Computed values

Q: What does r²SCAN give for CrNiPdPt [I-4m2]?
A: The magnitude of the Cr spin magnetic moment with spin-orbit coupling is 3.06 μB and the magnitude of the Ni spin magnetic moment with spin-orbit coupling is 0.78 μB.

Task: estimate the r²SCAN+U result for PbCrF5 [C2/c, no. 15].
Answer: magnitude of the Cr spin magnetic moment with spin-orbit coupling 2.38 μB

Q: What does r²SCAN give for AmCm3V4O16 [C222]?
A: The magnitude of the Am spin magnetic moment with spin-orbit coupling is 5.23 μB, the magnitude of the Cm spin magnetic moment with spin-orbit coupling is 6.26 μB and the net spin moment μ_S from a spin-orbit calculation is 1.01 μB per formula unit.

Task: estimate the r²SCAN result for V2Pd8Sb [C2/m, no. 12].
Answer: magnitude of the V spin magnetic moment with spin-orbit coupling 1.72 μB

Q: What does r²SCAN give for TaFeB4 [P6/mmm]?
A: The magnitude of the Fe spin magnetic moment with spin-orbit coupling is 2.76 μB.

Q: What does r²SCAN give for full-Heusler Rh2MnSb [Fm-3m, no. 225]?
A: The magnitude of the Rh spin magnetic moment with spin-orbit coupling is 0.65 μB, the magnitude of the Mn spin magnetic moment with spin-orbit coupling is 4.08 μB and the net spin moment μ_S from a spin-orbit calculation is 5.53 μB per formula unit.

Task: estimate the r²SCAN+rVV10 result for Tl2InPaTe4 [P2/m, no. 10].
Answer: magnitude of the Pa spin magnetic moment with spin-orbit coupling 0.69 μB

Task: estimate the r²SCAN result for Gd2W3O12 [Pba2, no. 32].
Answer: magnitude of the Gd spin magnetic moment with spin-orbit coupling 6.83 μB

Task: estimate the r²SCAN result for CuPuF6 [P-1, no. 2].
Answer: magnitude of the Cu spin magnetic moment with spin-orbit coupling 0.78 μB, magnitude of the Pu spin magnetic moment with spin-orbit coupling 3.29 μB and net spin moment μ_S from a spin-orbit calculation 2.85 μB per formula unit

Q: What does r²SCAN+U give for Ba2CaPuO6 [C2/m, no. 12]?
A: The magnitude of the Pu spin magnetic moment with spin-orbit coupling is 1.94 μB.

Task: estimate the r²SCAN+U result for Fr2LiCoF6 [C2/m, no. 12].
Answer: magnitude of the Co spin magnetic moment with spin-orbit coupling 3.12 μB and magnitude of the F spin magnetic moment with spin-orbit coupling 0.10 μB

Q: What does r²SCAN give for Ti5Co4Au [P4/mmm, no. 123]?
A: The magnitude of the Ti spin magnetic moment with spin-orbit coupling is 0.26 μB, the magnitude of the Co spin magnetic moment with spin-orbit coupling is 1.39 μB and the net spin moment μ_S from a spin-orbit calculation is 4.46 μB per formula unit.

Task: estimate the r²SCAN result for B19 VPt.
Answer: magnitude of the V spin magnetic moment with spin-orbit coupling 1.37 μB

Q: What does r²SCAN give for K2Ni2NpSe4 [C2/m]?
A: The magnitude of the Ni spin magnetic moment with spin-orbit coupling is 1.07 μB, the magnitude of the Np spin magnetic moment with spin-orbit coupling is 3.29 μB and the net spin moment μ_S from a spin-orbit calculation is 0.89 μB per formula unit.

Task: estimate the r²SCAN result for SrPaMoO6 [P-31c, no. 163].
Answer: magnitude of the Mo spin magnetic moment with spin-orbit coupling 0.50 μB and net spin moment μ_S from a spin-orbit calculation 0.99 μB per formula unit

Q: What does r²SCAN give for VNi3Pt12 [P4/mmm]?
A: The magnitude of the V spin magnetic moment with spin-orbit coupling is 1.44 μB and the magnitude of the Ni spin magnetic moment with spin-orbit coupling is 1.02 μB.

Q: What does r²SCAN+rVV10 give for Na4Sc3CrTe8 [R-3m]?
A: The magnitude of the Cr spin magnetic moment with spin-orbit coupling is 3.24 μB.

Task: estimate the r²SCAN+rVV10 result for Fr2VTeSe2 [C2/m, no. 12].
Answer: magnitude of the V spin magnetic moment with spin-orbit coupling 0.51 μB

Task: estimate the r²SCAN result for NaCa3OsO6 [R-3c].
Answer: magnitude of the Os spin magnetic moment with spin-orbit coupling 1.29 μB

Task: estimate the r²SCAN result for Hf4CoPt [I422, no. 97].
Answer: magnitude of the Co spin magnetic moment with spin-orbit coupling 0.88 μB

Task: estimate the r²SCAN result for RbNpVO6 [C2, no. 5].
Answer: magnitude of the Np spin magnetic moment with spin-orbit coupling 0.75 μB and net spin moment μ_S from a spin-orbit calculation 0.93 μB per formula unit

Task: estimate the r²SCAN+rVV10 result for TlCuNpTe3 [Cmcm, no. 63].
Answer: magnitude of the Np spin magnetic moment with spin-orbit coupling 3.16 μB

Task: estimate the r²SCAN result for HfMnFeAl [F-43m, no. 216].
Answer: magnitude of the Hf spin magnetic moment with spin-orbit coupling 0.32 μB and net spin moment μ_S from a spin-orbit calculation 4.07 μB per formula unit

Q: What does r²SCAN give for TiTaMn2 [Fm-3m, no. 225]?
A: The magnitude of the Ti spin magnetic moment with spin-orbit coupling is 0.36 μB, the magnitude of the Ta spin magnetic moment with spin-orbit coupling is 0.22 μB, the magnitude of the Mn spin magnetic moment with spin-orbit coupling is 0.73 μB and the net spin moment μ_S from a spin-orbit calculation is 0.62 μB per formula unit.

Task: estimate the r²SCAN result for kagome Fe3Sn2.
Answer: magnitude of the Fe spin magnetic moment with spin-orbit coupling 2.60 μB and net spin moment μ_S from a spin-orbit calculation 7.20 μB per formula unit

Task: estimate the r²SCAN result for EuIrSn2 [Cmcm].
Answer: magnitude of the Eu spin magnetic moment with spin-orbit coupling 6.72 μB

Q: What does r²SCAN+U+rVV10 give for CsTiI2Cl [Cmcm, no. 63]?
A: The magnitude of the Ti spin magnetic moment with spin-orbit coupling is 1.50 μB.

Task: estimate the r²SCAN result for Sr2PtScO6 [Fm-3m, no. 225].
Answer: magnitude of the Pt spin magnetic moment with spin-orbit coupling 0.06 μB and net spin moment μ_S from a spin-orbit calculation 0.16 μB per formula unit

Task: estimate the r²SCAN+rVV10 result for CrTe3 [P21/c].
Answer: magnitude of the Cr spin magnetic moment with spin-orbit coupling 3.12 μB

Task: estimate the r²SCAN result for NbMn3Pt12 [P4/mmm, no. 123].
Answer: magnitude of the Mn spin magnetic moment with spin-orbit coupling 4.10 μB

Q: What does r²SCAN give for W7Mo4Cr [P1, no. 1]?
A: The magnitude of the W spin magnetic moment with spin-orbit coupling is 0.11 μB and the magnitude of the Cr spin magnetic moment with spin-orbit coupling is 1.64 μB.

Q: What does r²SCAN+U give for Sr2PuCl8 [C2/m, no. 12]?
A: The magnitude of the Pu spin magnetic moment with spin-orbit coupling is 3.66 μB and the net spin moment μ_S from a spin-orbit calculation is 3.86 μB per formula unit.